First-principles data

zinc-blende ZnSe (space group F-43m), -0.75% biaxial strain in the (001) plane by AM05 => mean electron effective mass 0.10 electron masses [expt.: unstrained ZnSe (F-43m): electron mass 0.14 m_e (298 K)]
AlIn2N2P (space group I-4m2) by r²SCAN => volume 16.2 Å³ per atom
Y3Mn4ZnAl (space group C2/m) by r2SCAN+rVV10 => formation energy -0.22 eV per atom
BaTb2MgO5 (space group Pnma) by r²SCAN => formation energy -3.44 eV per atom
Bi2InPSe3 (space group P3m1) by r2SCAN with spin-orbit coupling => spin splitting at the valence edge in r2SCAN 147 meV, spin splitting at the conduction edge in r2SCAN 316 meV, Rashba coefficient of the conduction edge in r2SCAN 2.69 eV Å, share of the conduction edge's spins on one axis in r2SCAN 50 %, overall share of the conduction edge's spins on one axis in r2SCAN 50 %
ordered PtS0.5Se1.5 (space group C2/m), atomically thin sheet, layer count 2 by PBE+D3(BJ) => cleavage energy 0.68 J/m²
Y3Se2I2 (space group R-3m) by r2SCAN+rVV10, for the best-conducting or the mean polarisation => energy of the lowest plasmon for the best-conducting or the mean polarisation 2.49 eV
cubic ZnS, (001) biaxial strain, ε_∥ = +2.4%, ε_⊥ = 0 by GGA-PBE => lowest optical phonon at the zone centre (negative if imaginary) 241.4 cm⁻¹
Ca3Mg4Si4 (space group Immm) by DFT-LDA => net magnetic moment 0.00 μB per atom
SrY3As3 (space group P4/mmm) by r2SCAN+rVV10 => volume 28.6 Å³ per atom
ordered W0.5Mo0.5O3 (space group Pmn2_1), atomically thin sheet, thickness 1 layer by r²SCAN => hole mass (harmonic mean over directions) 1.157 m_e
SmZn2Ge2 (space group I4/mmm) by GGA-PBEsol => energy to lift an f electron into the empty bands, in the Hubbard-I limit 6.0 eV
GaS, sheet, two layers, parallel, S over Ga by PBE+D3(BJ) => binding energy of the two layers 0.279 J/m²
GaAl2Sb2As (space group I-4m2) by PET-MAD-S 1.6 (machine-learned potential) => shear modulus (Hill average) 32.24 GPa, Young's modulus (Hill average) 81.03 GPa, elastic constant C11 102.8 GPa, elastic constant C12 21.66 GPa, elastic constant C13 41.51 GPa, elastic constant C33 84.29 GPa
Fe2SbPSe6, atomically thin sheet by r2SCAN+rVV10 (remark: doubtful) => electron affinity 4.01 eV
Mn3IrN (space group P-4m2) by GGA-PBE => net magnetic moment 0.00 μB per atom
Cd3In2S6 (space group R3) by HSEsol => net magnetic moment 0.00 μB per atom
TaN (space group P6_3/mmc) by MACE-MPA-0 (machine-learned potential) => formation energy -1.00 eV per atom [expt.: TaN (hexagonal): formation enthalpy -252.5 kJ/mol]
CeRh3 (space group Pm-3m) by GGA-PBE => density 11.14 g/cm³, energy above competing phases -66 meV/atom, cohesive energy 6.00 eV/atom, states at Fermi level 0.84 per eV per atom
PtNiS2 (space group R3m), neutral vacancy on the Pt sublattice, relative to the pure elements, supercell of 28 atoms by rev-vdW-DF2 => formation energy 1.58 eV
Sc2In3 (space group P4/m) by DFT-LDA => net magnetic moment 0.00 μB per atom
MoBr2F (space group Cmcm), element: Mo by PBEsol+U+V => mean U by linear response 3.65 eV, mean V to the ligands by linear response 0.42 eV, d share of the valence-band top by PBEsol+U+V 33 %
VCrBC (space group Cmcm) by r²SCAN => shear modulus 218 GPa, Young's modulus 530 GPa
W4Ag (space group Fmmm), (001) in-plane biaxial strain of +1.2% by MACE-MPA-0 (machine-learned potential) => volume 16.5 Å³ per atom